Simulation summary

Cu4HfTe4 (I-42m) by r²SCAN and r²SCAN+rVV10 -> high-frequency dielectric constant 9.80, ionic permittivity 0.62, refractive index 3.13, birefringence 0.032, sub-bandgap reflectance 0.266, α_e 38.8 Å³ per formula unit
CaMn4O6 (P21) by hybrid DFT (HSE06) -> high-frequency dielectric constant 4.92, refractive index 2.22, birefringence 0.338, sub-bandgap reflectance 0.143, α_e 16.6 Å³ per formula unit
Li2SeO4·H2O (P21) by hybrid DFT (HSE06) -> high-frequency dielectric constant 2.29, refractive index 1.51, birefringence 0.036, sub-bandgap reflectance 0.042, α_e 8.01 Å³ per formula unit
GdTa3O9 (C2/m) by hybrid DFT (HSE06) -> high-frequency dielectric constant 4.81, refractive index 2.19, birefringence 0.121, sub-bandgap reflectance 0.139, α_e 20.3 Å³ per formula unit